Simulation summary

compound  symmetry  system  theory  result
NaCd2F5  Cmcm  -  r²SCAN shifted to the HSE06 gap  refractive index for 589 nm light polarised parallel to the a-axis 1.44; refractive index along the b axis at 589 nm 1.45; nc(589 nm) 1.44
BaTa2N4  Cc  -  r²SCAN  elastic constant C11 79.9 GPa; elastic constant C12 35.7 GPa; elastic constant C13 52.1 GPa; elastic constant C22 44.5 GPa; elastic constant C23 17.1 GPa; elastic constant C33 58.1 GPa
Rb2Hg2SnTe4  C2/m  F on Te's site, site 4i at 0.49 0 0.25, in the growth that favours it most  r²SCAN+rVV10 with HSE06 band edges  formation energy for EF in the middle of the band gap 0.78 eV
ordered Mg0.5Zn0.5Se  Pmn2_1  H in an interstitial position (H_i)  DD-RSH-CAM  trap level Et − Ev (+1/-1) 2.16 eV; trap depth Ec − Et (+1/-1) 1.66 eV
FeSiF6  P-1  -  r²SCAN+U  elastic shear modulus 26.3 GPa; modulus of elasticity 62.7 GPa; ν 0.19; mass density 3.59 g/cm3; bulk modulus 29.7 GPa; elastic anisotropy (universal index) 3.4
Ba4Mg8SnBiAs6  I-42m  -  GGA-PBEsol  heat of formation -0.6 eV/atom
C6H20CuNiO16  P-1  -  r²SCAN+U+rVV10  elastic constant C11 61.4 GPa; elastic constant C12 23.0 GPa; elastic constant C13 14.8 GPa; elastic constant C22 51.0 GPa; elastic constant C23 26.9 GPa; elastic constant C33 57.5 GPa
LiFeGaF6  P4_2nm  -  r²SCAN+U  computed Eg (direct) 3.22 eV
CaAu2GaGe  I4mm  on the lattice of CaRh2GaGe  DFT-LDA  electronic DOS in a window of about ±0.2 eV centered on the Fermi energy 0.396 states/eV per atom
Zr9Pt11  I4/m  (101) surface, outermost layer a half-occupied layer of Pt, subsurface Pt and Zr  r²SCAN  work function 3.8 eV
AlBN2  Cm  -  HSE  computed band gap 4.3 eV
Cu3TaTe2Se2  Cmm2  -  r²SCAN+rVV10  elastic shear modulus 25.7 GPa; modulus of elasticity 63.5 GPa; ν 0.24; mass density 6.81 g/cm3; bulk modulus 39.9 GPa; elastic anisotropy (universal index) 0.09